crystal, symmetry, method, remark, result
Li7Sn, Fm-3m, r²SCAN, -, total spin moment per formula unit 0.00 μB
Sm2Pt2O7 pyrochlore, -, HSE, 4f moments left out, net moment 0.00 μB/formula unit
Cs3Li2F5, I213, r²SCAN, -, magnetic moment per formula unit 0.00 μB
BaTh2Cu6, P6/mmm, r²SCAN, -, net magnetic moment 0.00 μB/formula unit
SnPSeS2, Pc, r²SCAN+rVV10, -, total magnetic moment 0.00 μB per formula unit
Ag3CrF6, R-3c, r²SCAN, the magnetic order is undecided, total spin moment 3.0 μB/formula unit
Na6Ho8O12(O2)3, P21/c, r²SCAN0, 4f moments left out, total magnetic moment 0.00 μB per formula unit
CoSr2I6, C2/m, PBEsol+SOC, another spin order may be lower, magnetic moment 2.93 μB/formula unit
Y2NiB10, Pbam, r²SCAN, -, magnetic moment per formula unit 0.00 μB
WNi12Ge3, Im-3m, GGA-PBEsol, -, net moment 0.00 μB/formula unit
Ca3IrO5, Pmma, r²SCAN+rVV10, -, net moment per formula unit 0.00 μB
MgMn2SnO6, R3, HSE, -, magnetic moment 8.0 μB per formula unit